YPt2(110) [Fd-3m]/YAlO3(001) [Pnma] interface; r2SCAN+rVV10 (remark: this method failed a lab check: work of separation); ideal work of separation (W_sep) 2.05 J/m²
tetragonal CsK2Br3 (I4/mmm); DD-r2SCANH; computed band-gap energy 7.46 eV
MgNiRh2N (P4/mmm); DFT-r2SCAN; Ni 3d orbital occupancy per atom 8.8; centroid of the occupied Ni 3d PDOS (E_F = 0) -2.04 eV; Rh 4d orbital occupancy per atom 8.3; centroid of the occupied Rh 4d PDOS (E_F = 0) -2.74 eV; N 2p orbital occupancy per atom 4.1; centroid of the occupied N 2p PDOS (E_F = 0) -7.10 eV
trigonal CaMgTeSO8 (P3m1); vdW-DF3-opt1; computed band-gap energy 2.55 eV
tetragonal ScZrRh2 (P4/mmm); DFT-r2SCAN; modulus of rigidity 23.5 GPa; tensile modulus 67.4 GPa; Poisson's coefficient ν 0.43; ρ_calc 8.27 g/cm3; B 162 GPa; universal anisotropy index A^U 19
rhombohedral TlNi(CO3)2 (R-3); DFT-HSE06; computed E_g (direct) 1.11 eV; bandgap calculated with spin–orbit coupling (SOC) 0.88 eV
trigonal ZrTiRuN3 (P312); PET-OMat-S (machine-learned potential); elastic constant C44 128.5 GPa; Hill-averaged Poisson ratio 0.305; longitudinal wave velocity of the polycrystalline aggregate 7.390 km/s; transverse elastic wave velocity in the polycrystal 3.913 km/s; Debye characteristic temperature from elastic data 591.4 K
orthorhombic gallium niobate (GaNbO4) (Pnc2); DFT-r2SCAN; E_above_hull 22 meV atom⁻¹; E_coh per atom 5.98 eV/atom; ρ_calc 5.89 g/cm3
orthorhombic Y4AuAl3 (Pmm2); DFT-r2SCAN; formation enthalpy -0.60 eV/atom
monoclinic Ag2Zn3Al2 (C2/m); DFT-r2SCAN; formation enthalpy 0.02 eV/atom
Pt2Si(112) [I4/mmm]/SnO2(100) [P42/mnm] interface; r2SCAN+rVV10 (remark: this method failed a lab check: work of separation); ideal work of separation (W_sep) 1.43 J/m²
orthorhombic Y5BiSb4 (Immm); r2SCAN+rVV10; average Bader volume of Y 16.9 Å^3; average Bader volume of Bi 43.5 Å^3; average Bader volume of Sb 42.6 Å^3
KCl(110) [Fm-3m]/RbHoSe2(10-14) [R-3m] heterojunction; r2SCAN+rVV10 with HSE06 band edges (remark: 4f levels left out); E_v(KCl) - E_v(RbHoSe2) -3.05 eV; E_c(KCl) - E_c(RbHoSe2) 0.981 eV
orthorhombic NbCu2 (Immm); DFT-r2SCAN; ρ_calc 8.863 g/cm3; nearest-neighbor distance averaged over all atoms 2.610 Å; lattice constant a 2.634 Å; unit-cell parameter b 3.956 Å; cell parameter along the c axis 7.913 Å; ⟨d⟩ from the Cu site to its 12 NNs 2.688 Å
tetragonal Mg4Pd5Cu (P4/mmm); DFT-r2SCAN; Pd 4d orbital occupancy per atom 9.6; centroid of the occupied Pd 4d PDOS (E_F = 0) -3.21 eV; Cu 3d orbital occupancy per atom 9.8; centroid of the occupied Cu 3d PDOS (E_F = 0) -2.23 eV
triclinic C10H17NO (P-1); r2SCAN+rVV10; size of the N NMR quadrupolar coupling C_Q 4.97 MHz; highest-frequency N NQR line 4.82 MHz